Within RPBE, MnAs<sub>2</sub>O<sub>6</sub> (P-31m) (remark: other calculations of this phase find no net moment) is found to have a net moment of 5.00 μB/formula unit.
ErH3O3 (P63/m) was studied in DFT-PBEsol (remark: not the ground state), where its net moment equals 3.00 μB/formula unit.
Tl<sub>8</sub>TiO<sub>6</sub> (R-3) was studied in r2SCAN+rVV10, where its net moment equals 0.00 μB/formula unit.
Within DFT (LDA), Na<sub>2</sub>HgMnCl<sub>6</sub> (R3) (remark: another spin order may be lower) is found to have a net moment of 5.0 μB/formula unit.
Within DFT-PBEsol, Ca<sub>2</sub>TiMnO<sub>6</sub> (Fm-3m) (remark: not the ground state) is found to have a net moment of 3.0 μB/formula unit.
Cu<sub>2</sub>CoI<sub>4</sub> (I-42m) was studied in r2SCAN+U+rVV10, where its net moment equals 0.00 μB/formula unit.
Within DFT-r2SCAN, Co<sub>6</sub>RhPt (Pmma) is found to have a net moment of 12.44 μB/formula unit.
Within DFT-r2SCAN, Y<sub>2</sub>HfN<sub>3</sub> (P6<sub>3</sub>/mmc) (remark: the magnetic order is undecided) is found to have a net moment of 0.39 μB/formula unit.
FeGa<sub>2</sub>Sn (P4/nmm) was studied in DFT-r2SCAN, where its net moment equals 2.61 μB/formula unit.
Ca<sub>6</sub>Mg<sub>2</sub>O (Fm-3m) was studied in DFT-r2SCAN, where its net moment equals 0.00 μB/formula unit.
Ta<sub>3</sub>VS<sub>10</sub> (P4mm) was studied in revPBE (remark: another spin order may be lower), where its net moment equals 1.02 μB/formula unit.
Ca<sub>2</sub>GaSnN<sub>3</sub> (Pnma) was studied in DFT-r2SCAN, where its net moment equals 0.00 μB/formula unit.
FeIn<sub>2</sub>Si (P6<sub>3</sub>/mmc) was studied in DFT (LDA) (remark: another spin order may be lower), where its net moment equals 0.92 μB/formula unit.
Ag2MgGeTe4 (I-42m) was studied in r2SCAN+rVV10, where its net moment equals 0.00 μB/formula unit.
Within DFT-r2SCAN, W<sub>2</sub>Be<sub>2</sub>C<sub>3</sub> (P6<sub>3</sub>/mmc) is found to have a net moment of 0.00 μB/formula unit.
Within DFT-r2SCAN, Mg<sub>2</sub>ScV<sub>3</sub>N<sub>6</sub> (C2/m) (remark: the magnetic order is undecided) is found to have a net moment of 0.00 μB/formula unit.
GaSi2 (C2/c) was studied in DFT-r2SCAN, where its net moment equals 0.00 μB/formula unit.
Zr<sub>2</sub>AuAl<sub>3</sub> (P6<sub>3</sub>/mmc) was studied in DFT-r2SCAN, where its net moment equals 0.8 μB/formula unit.
CeSi (cerium monosilicide) (Cmcm) was studied in DFT-r2SCAN, where its net moment equals 0.00 μB/formula unit.
BeZrN<sub>2</sub> (P3m1) was studied in DFT-r2SCAN, where its net moment equals 0.00 μB/formula unit.
Within DFT (LDA), KZr<sub>5</sub>Te<sub>10</sub> (P-1) is found to have a net moment of 0.00 μB/formula unit.
Within DFT-r2SCAN, MnCu<sub>3</sub>Zn<sub>4</sub> (Pmma) is found to have a net moment of 0.00 μB/formula unit.
Within B3PW91, CrVF<sub>6</sub> (R-3) is found to have a net moment of 5.00 μB/formula unit.
CaEu<sub>4</sub>O<sub>5</sub> (I4/m) was studied in DFT-r2SCAN, where its net moment equals 27.98 μB/formula unit.
Within optB86b-vdW, SrBi<sub>2</sub>O<sub>4</sub> (C2) is found to have a net moment of 0.00 μB/formula unit.
Ta3SI4Br3 (P3m1) was studied in r2SCAN+D3, where its net moment equals 0.00 μB/formula unit.
Within DFT-r2SCAN, stannite-type Cu<sub>2</sub>CdSnTe<sub>4</sub> is found to have a net moment of 0.00 μB/formula unit.
Within DFT-PBEsol, Pd2CuIn (P4/mmm) is found to have a net moment of 0.00 μB/formula unit.
Within DFT-r2SCAN, Sb4MnSe8 (R-3m) (remark: another spin order may be lower) is found to have a net moment of 4.09 μB/formula unit.
Within DFT-r2SCAN, TlBiS<sub>2</sub> (thallium bismuth sulfide) (P6<sub>3</sub>/mmc) is found to have a net moment of 0.00 μB/formula unit.
EuBr<sub>3</sub> (europium(III) bromide) (Cmcm) was studied in rev-vdW-DF2, where its net moment equals 6.02 μB/formula unit.
Within DFT-r2SCAN, K<sub>4</sub>CdPu<sub>3</sub>O<sub>12</sub> (Im-3m) is found to have a net moment of 6.0 μB/formula unit.